DFT results

In experiments on UAs2 (P4/nmm), the ordered moment is 1.6 μB (tetragonal, for U, neutron diffraction). At the AM05 level, UAs2 (P4/nmm) shows a spin moment at the U site of 1.24 μB.